Simulation summary

Y11Ni4Al9 (Cmmm, no. 65) by r2SCAN meta-GGA → shear modulus 42 GPa, Young's modulus 107 GPa
MgAlF5 (C2/c, no. 15) by r2SCAN meta-GGA → shear modulus 51 GPa, Young's modulus 119 GPa
LaY5P6 (C2/m, no. 12) by r2SCAN meta-GGA → shear modulus 60.0 GPa, Young's modulus 146 GPa, Poisson ratio 0.22, density 4.48 g/cm³, hydrostatic bulk modulus 86.8 GPa, universal anisotropy index 0.38
PtCu5 (Cmmm, no. 65) by r2SCAN meta-GGA → shear modulus 61.5 GPa, Young's modulus 166 GPa, Poisson ratio 0.35, density 11.7 g/cm³, hydrostatic bulk modulus 181 GPa, universal anisotropy index 1.4
TcCo2Pt (Cmcm, no. 63) by DFT (PBEsol) → shear modulus 119 GPa, Young's modulus 312 GPa
La7Mg (Fm-3m, no. 225) by r2SCAN meta-GGA → shear modulus 17.4 GPa, Young's modulus 42.7 GPa, Poisson ratio 0.23, density 5.91 g/cm³, hydrostatic bulk modulus 26.0 GPa, universal anisotropy index 1.9
K2ZnCr4O14·2H2O (P-1, no. 2) by r2SCAN meta-GGA → shear modulus 10.9 GPa, Young's modulus 28.8 GPa, Poisson ratio 0.32, density 2.80 g/cm³, hydrostatic bulk modulus 25.9 GPa, universal anisotropy index 2.7
LiBa2BiO (P4/mmm, no. 123) by r2SCAN+rVV10 → shear modulus 29 GPa, Young's modulus 71 GPa
Rb2MnTe2 (Ibam, no. 72) by r2SCAN meta-GGA → shear modulus 7 GPa, Young's modulus 20 GPa
Ho7Rh3 (P6_3mc, no. 186) by r2SCAN meta-GGA → shear modulus 22.3 GPa, Young's modulus 60.0 GPa, Poisson ratio 0.35, density 9.76 g/cm³, hydrostatic bulk modulus 63.6 GPa, universal anisotropy index 0.14
Pd2CuSn (Fm-3m, no. 225) by r2SCAN meta-GGA → shear modulus 24.7 GPa, Young's modulus 70.5 GPa, Poisson ratio 0.43, density 10.7 g/cm³, hydrostatic bulk modulus 159 GPa, universal anisotropy index 50 [experiment: Pd2CuSn (cabriite, Pmmm): density = 10.7 g/cm³ (calculated from measured cell, X-ray)]
FePS (P21/c) by r2SCAN meta-GGA → shear modulus 150 GPa, Young's modulus 349 GPa
NiPtSi4 (P4/mmm, no. 123) by r2SCAN meta-GGA → shear modulus 37 GPa, Young's modulus 104 GPa
K2SnAs2S6 (P-3, no. 147) by r2SCAN+rVV10 → shear modulus 19 GPa, Young's modulus 48 GPa
RuCu2Zn8 (C2/m, no. 12) by r2SCAN meta-GGA → shear modulus 44.3 GPa, Young's modulus 119 GPa, Poisson ratio 0.34, density 8.56 g/cm³, hydrostatic bulk modulus 127 GPa, universal anisotropy index 3.5
CaCu3Ge4O12 (Im-3, no. 204) by r2SCAN+U → shear modulus 140 GPa, Young's modulus 351 GPa
BaCu2(PO4)2 (P-1) by r2SCAN meta-GGA → shear modulus 38.3 GPa, Young's modulus 96.3 GPa, Poisson ratio 0.26, density 4.68 g/cm³, hydrostatic bulk modulus 55.2 GPa, universal anisotropy index 1.5
Cr5C2 (C2/c) by r2SCAN meta-GGA → shear modulus 135 GPa, Young's modulus 321 GPa, Poisson ratio 0.19, density 6.96 g/cm³, hydrostatic bulk modulus 167 GPa, universal anisotropy index 0.58
Ta3PdN (Cmcm) by r2SCAN meta-GGA → shear modulus 79.6 GPa, Young's modulus 216 GPa, Poisson ratio 0.36, density 15.1 g/cm³, hydrostatic bulk modulus 255 GPa, universal anisotropy index 1.2
Tl2Fe2Cl7 (Cm, no. 8) by r2SCAN+U+rVV10 → shear modulus 3.3 GPa, Young's modulus 8.9 GPa, Poisson ratio 0.33, density 3.88 g/cm³, hydrostatic bulk modulus 7.3 GPa, universal anisotropy index 5.6
NbCo2B (P2_1/c, no. 14) by r2SCAN meta-GGA → shear modulus 150 GPa, Young's modulus 372 GPa, Poisson ratio 0.24, density 8.54 g/cm³, hydrostatic bulk modulus 241 GPa, universal anisotropy index 0.18
Sc5PtAu4 (P4/mmm, no. 123) by r2SCAN meta-GGA → shear modulus 42.3 GPa, Young's modulus 114 GPa, Poisson ratio 0.35, density 10.5 g/cm³, hydrostatic bulk modulus 123 GPa, universal anisotropy index 0.40
BaYF5 (C2/c) by r2SCAN meta-GGA → shear modulus 32.8 GPa, Young's modulus 86.3 GPa, Poisson ratio 0.32, density 5.09 g/cm³, hydrostatic bulk modulus 77.0 GPa, universal anisotropy index 0.90
AcPtI (P-3m1, no. 164) by r2SCAN+rVV10 → shear modulus 10.6 GPa, Young's modulus 28.4 GPa, Poisson ratio 0.34, density 8.73 g/cm³, hydrostatic bulk modulus 26.5 GPa, universal anisotropy index 1.7